First-principles data

| compound | symmetry | system | functional | remark | result |
|---|---|---|---|---|---|
| ScZrRuPd intermetallic | F4̄3m | - | r2SCAN meta-GGA | - | formation energy -0.72 eV/atom |
| ZnIn₂Te₂Se₂ | P1 | at 600 K | r²SCAN+rVV10 | - | frequency below which heat is carried (50%) 29 cm-1; frequency below which heat is carried (90%) 56 cm-1 |
| KPd₂Se₃ (potassium palladium selenide) | R3̄m | - | r²SCAN+rVV10 | - | formation energy -0.68 eV/atom |
| non-crystalline Al₀.₇₄Si₀.₁₉Ti₀.₀₇O₁.₆₃ | - | - | r2SCAN meta-GGA | a learned potential made the glass | formation energy -3.070 eV/atom |
| ScSbSe₃ | P2₁/m | Seᵢ, in the growth that favours it most | r²SCAN+rVV10 with HSE06 band edges | further charges may be stable | formation energy with Fermi level in mid gap 1.11 eV |
| Ra₃Rh(CN)₃ | P6₃/m | - | r2SCAN meta-GGA | - | field gradient Vzz (Ra) 23.0 ×10²¹ V/m²; field gradient's asymmetry (Ra) 0.39; field gradient Vzz (Rh) 8.38 ×10²¹ V/m²; field gradient's asymmetry (Rh) 0.00; field gradient Vzz (C) -5.40 ×10²¹ V/m²; field gradient's asymmetry (C) 0.15 |
| Na₂Se₂ (sodium selenide) | P6₃/mmc | at 300 K | r²SCAN+rVV10 | - | median free path (heat carriers) 9.0 nm; median speed (heat carriers) 1.8 km/s; median lifetime (heat carriers) 4.9 ps |
| TlBiTe₂ (thallium bismuth telluride) | R3̄m | N_Te, in the growth that favours it most | r²SCAN+rVV10 with HSE06 band edges | - | formation energy with Fermi level in mid gap 2.92 eV |
| Rb2CaCd2Te4 | C2/m | - | DFT (PBEsol) | - | mean electron effective mass 0.19 m_e |
| CrV₃Sb₂(PO₄)₆ | P1 | - | r²SCAN+U | - | electron mass (at 4° from c) 18 m_e |
| InGaHf₃N₃SeCl | P3̄ | wavelength: 633, thickness: 10 | r²SCAN+rVV10 | - | redness a* -3; yellowness b* 51; chroma C* 51; share of sunlight that a flat surface absorbs 42 %; transmittance of daylight through a film 10 nm thick 66 %; width of the hyperbolic range of photon energy 1.65 eV |
| BaTiF₆ (barium titanium fluoride) | R3̄m | Y_Ba | r²SCAN with HSE06 band edges | further charges may be stable | zero phonon line (hole capture at charge 0) 4.50 eV; relaxation energy (hole capture at charge 0) 1.42 eV; mean phonon energy (hole capture at charge 0) 53 meV; classical barrier to nonradiative capture (hole capture at charge 0) 1.68 eV; emission peak if radiative (hole capture at charge 0) 3.09 eV; emission width at 300 K (hole capture at charge 0) 0.73 eV |